DFT-r2SCAN run on TiAgAl2 (space group P-6m2, hexagonal) finished: cell volume = 65.10 Å³, number of formula units Z = 1, volume per atom = 16.28 Å³
DFT-HSE06 run on CdSiF6 (space group R-3, rhombohedral) finished: cell volume (hexagonal axes) = 321.7 Å³, number of atoms in the cell = 24
DFT-PBEsol run on Ba3Ti2S6 (space group I4/mmm, tetragonal) finished: cell volume = 540.1 Å³, number of formula units Z = 2
DFT-r2SCAN run on Na7LiSr8Mn8H48 (space group Cm, monoclinic) finished: cell volume = 1610 Å³, number of formula units Z = 2, volume per atom = 11.18 Å³
PET-OMAD-S (machine-learned potential) run on CdAs2O6 (space group P-31m, trigonal) finished: cell volume = 102.0 Å³, number of formula units Z = 1, volume per atom = 11.33 Å³
DFT-PBE run on Ga5N2P2As (space group Cm, monoclinic) finished: cell volume = 344.4 Å³, number of atoms in the cell = 20
DFT (LDA) run on CaAlCl6 (space group Fm-3m, cubic) finished: cell volume = 942.6 Å³, number of formula units Z = 4, volume per atom = 29.46 Å³
DFT-HSE06 run on Na4MgZnCl4Br4 (space group Immm, orthorhombic) finished: cell volume (28 atoms) = 727.5 Å³
DFT (LDA) run on CuPt-ordered InGaSb2 finished: cell volume (hexagonal axes) = 373.3 Å³, number of formula units Z = 3
DFT-r2SCAN run on Li2HfF6 (space group P-31m) finished: cell volume (9 atoms) = 97.73 Å³
DFT-r2SCAN run on Ca5Zn7Mo6O30 (space group P1, triclinic) finished: cell volume = 612.5 Å³, number of atoms in the cell = 48, volume per atom = 12.76 Å³
DFT-PBEsol run on PtRu8 (space group I4/mmm, tetragonal) finished: cell volume = 243.6 Å³, number of formula units Z = 2
DFT-HSE06 run on HfZr2N4 (space group Cmcm, orthorhombic) finished: cell volume = 337.1 Å³, number of atoms in the cell = 28, volume per atom = 12.04 Å³
DFT-r2SCAN run on Zr5Co2Bi (space group I4/mcm, tetragonal) finished: cell volume (32 atoms) = 658.6 Å³
MACE-MPA-0 (machine-learned potential) run on Sc2AsS (space group R-3m, rhombohedral) finished: cell volume (hexagonal axes) = 230.1 Å³, number of atoms in the cell = 12
DFT-r2SCAN run on pyrochlore Sr2Bi2O7 finished: cell volume (88 atoms) = 1342 Å³, volume per atom = 15.25 Å³
r2SCAN+rVV10 run on Sr4MgAs8O24I2 (space group P-3, trigonal) finished: cell volume = 560.0 Å³, number of atoms in the cell = 39, volume per atom = 14.36 Å³
r2SCAN+rVV10 run on Al2CO (space group P6_3mc, hexagonal) finished: cell volume = 78.72 Å³, number of atoms in the cell = 8
optB88-vdW run on NbIr3 (space group Pm-3m) finished: cell volume (Z = 1) = 60.60 Å³
SCC-DFTB (tight binding) run on Ag finished: cell volume = 77.06 Å³, number of atoms in the cell = 4, volume per atom = 19.27 Å³
DFT-r2SCAN run on CdSnO3 (space group R3c, rhombohedral) finished: cell volume (hexagonal axes, Z = 6) = 371.7 Å³
PW91 run on CsBrF6 (space group R-3, rhombohedral) finished: cell volume (hexagonal axes) = 451.8 Å³, number of formula units Z = 3
PBE+U run on EuFe6Co6C6 (space group R-3m, rhombohedral) finished: cell volume (hexagonal axes, Z = 3) = 552.3 Å³, volume per atom = 9.690 Å³
PBEsol+D3 run on Hg3Zn4Se7 (space group I-4m2, tetragonal) finished: cell volume (28 atoms) = 691.9 Å³